formula  space group  theory  volume-normalised absorption cross-section of a small spherical particle in water over 400–700 nm [μm²/μm³]  volume-normalised absorption cross-section of a small spherical particle in water over 700–1350 nm [μm²/μm³]
CoCrS2  P-4m2, No. 115  r2SCAN+rVV10  12  4.6
MgZr2Zn2  Cmmm, No. 65  r²SCAN  18  4.3
Zr2Co2Ga  Immm, No. 71  r²SCAN  14  4.6
MnCuSb2  P-3m1, No. 164  r²SCAN  16  3.8
SrIrPdGaSn  P4/nmm, No. 129  r²SCAN  26  6.6
LaMgN3  P-1, No. 2  r²SCAN  12  19
Ca2Ga7Al  P-4m2  r²SCAN  8.9  4.5
La4Rh12B3As  Im-3m, No. 229  r²SCAN  12  3.2
Ba2Se  P-3m1  r2SCAN+rVV10  10  15
Au4ZnGa  Cmc2_1, No. 36  r²SCAN  15  2.6
TaNb14Rh  Cmmm, No. 65  r²SCAN  13  3.5
TiV2Cu  P4mm  r²SCAN  12  4.1
K2Pd3As  R-3m  r²SCAN  17  11
Mn3AlC  Pm-3m, No. 221  r²SCAN  15  5.0
MnBe2  P6_3/mmc, No. 194  r²SCAN  15  4.5
PdCu2Au9  P4/mmm, No. 123  r²SCAN  27  3.1
ZrRhIn  Pnma, No. 62  r²SCAN  13  4.8
Zr2CuZn6  P-3m1, No. 164  r²SCAN  19  5.1
MgPt5Ga  P4/mmm, No. 123  r²SCAN  14  4.5
Ba3Au4Zn2  C2/m, No. 12  r²SCAN  31  9.1
La3Rh7Sn2  R-3m, No. 166  r²SCAN  15  3.4
Sc7Ir2S2  Imm2, No. 44  r²SCAN  17  6.2
HgInBr  P4/nmm, No. 129  r2SCAN+rVV10  13  7.2
Ta4Pt5Zn  P4/mmm, No. 123  r²SCAN  14  4.1